Computed values

When CuHf3V8O24 (P-1) is calculated with hybrid DFT (HSE06), the unit cell volume (36 atoms) is 469.1 Å³.
We ran BEEF-vdW on delafossite copper indium oxide (R-3m, #166) and found that its unit cell volume (hexagonal axes) is 173.3 Å³ and its number of formula units Z is 3.
When RuRh2Pt (P4mm, #99) is calculated with DFT (r2SCAN), the unit cell volume (Z = 1) is 56.35 Å³ and the volume per atom is 14.09 Å³.
When ordered In0.5Al1.5NAs (P3m1, #156) is calculated with r²SCAN+SOC, the unit cell volume is 139.2 Å³ and the number of atoms in the cell is 8.